First-principles data

## CaYSi3 (space group Cmcm)
DFT-r2SCAN results
E above hull: 74 meV atom⁻¹
atomisation energy per atom: 4.60 eV per atom
Fermi-level density of states: 0.53 per eV per atom
unenhanced Sommerfeld coefficient γ: 6.25 mJ/(mol K²)
ρ_calc: 3.42 g cm⁻³

## alpha-ZrSi
r2SCAN, harmonic, at constant volume results
Cv (r2SCAN, harmonic, T = 298 K): 43.6 J/(mol K)